First-principles data

WRh3 in contact with F-terminated diamond(100) was studied in r²SCAN, where its interfacial energy equals -1.42 J/m².